Computed values

1. Hf₅N₃Zr in C2/m: DFT-r2SCAN mean Bader charge on hafnium atoms 0.97 e, mean Bader charge on zirconium atoms 1.20 e, mean Bader charge on nitrogen atoms -2.02 e
2. MnNiPtTa in Pmmm: DFT-r2SCAN orbital-resolved DOS at EF for Ta 5d (eV⁻¹ per Ta atom) 0.32, orbital-resolved DOS at EF for Mn 3d (eV⁻¹ per Mn atom) 0.32, orbital-resolved DOS at EF for Ni 3d (eV⁻¹ per Ni atom) 0.27, orbital-resolved DOS at EF for Pt 5d (eV⁻¹ per Pt atom) 0.13
3. Mn₂SiTi in Fm3̄m, double counting: fixed, bands: pbesol, kelvin: 600: PBEsol+DMFT at 600 K with a fixed double counting, paramagnetic paramagnetic DMFT band gap 0.0 eV, DFT+DMFT mass enhancement factor 1.92, DMFT Sommerfeld coefficient Cel/T per formula unit 26.1 mJ/(mol K²), max. long-lived local moment mz (DMFT, PM phase) 0.82 Bohr magnetons, highest DMFT-calculated instantaneous local moment along the quantization axis 2.06 Bohr magnetons
4. GaLaMgPt₂ in I4̄m2: DFT-r2SCAN shear modulus 22.5 GPa, elastic modulus 63.2 GPa, ν 0.40, theoretical density 10.2 g/cm³, bulk modulus −V(∂P/∂V) 107 GPa, universal anisotropy 0.11
5. Na₂O₃Pt in Fddd, hole-type charge carriers: HSE06 + SOC Seebeck coefficient S at T = 300 K and doping concentration 1e+18 cm⁻³ 698 μV K⁻¹, Seebeck coefficient S at T = 300 K and doping concentration 1e+19 cm⁻³ 499 μV K⁻¹, Seebeck coefficient S at T = 300 K and doping concentration 1e+20 cm⁻³ 304 μV K⁻¹, Seebeck coefficient S at T = 300 K and doping concentration 1e+21 cm⁻³ 124 μV K⁻¹
6. AgNbO₈P₂ in C2/m, hole-type charge carriers: HSE06 + SOC (remark: The holes are so heavy that they may hop rather than move in bands, which the calculation assumes) peak τ-scaled power factor σS²/τ at 300 K 10 ×10¹⁰ W/(m K² s), peak τ-scaled power factor σS²/τ at 600 K 9.1 ×10¹⁰ W/(m K² s), peak τ-scaled power factor σS²/τ at 900 K 7.2 ×10¹⁰ W/(m K² s)
7. AsMnNa in P4/nmm: DFT-r2SCAN energy above hull (E_hull) 0.0 meV/atom, crystal binding energy relative to isolated atoms 3.07 eV atom⁻¹, theoretical density 4.13 g/cm³; vs measured: density 4.09 g/cm³ (Cu2Sb type, measured density)
8. Sb impurity on a mixed (Ge,Si) site at the interface between PtSi(110) and Si₀.₅Ge₀.₅(111), 1.25×10¹⁴ per cm²: DFT-HSE06 (remark: the Fermi level reaches a band edge; a lone dopant may differ; an idealized interface; the same calculation in r2SCAN failed its lab check) n-type Schottky barrier height 0.78 eV, hole Schottky barrier height 0.14 eV
9. HfZr2VN4 in Pmmm: DFT-PBEsol theoretical density 8.806 g/cm³, mean nearest-neighbor separation 2.203 Å, cell parameter a 3.152 Å, unit-cell edge length b 4.466 Å, cell length c 6.269 Å, mean distance d_avg of the 6 nearest atoms from the V site 2.211 Å
10. AlHo₂ in Pnma: DFT-r2SCAN NN Ho–Al separation 3.03 Å
11. CsCdInBr6 in P312: r2SCAN+rVV10 shifted to the HSE06 gap long-wavelength refractive index 1.79, high-frequency dielectric constant 3.21, n(589 nm) 1.84, birefringence Δn at long wavelengths 0.011, birefringence (λ = 589 nm) 0.015, Abbe coefficient 25
12. ordered Ta₀.₅Nb₁.₅Se in P4mm, +1.5% biaxial strain in the (001) plane: HSE06+D3(BJ) (remark: without LO-TO splitting) highest Γ-point phonon frequency 276 cm⁻¹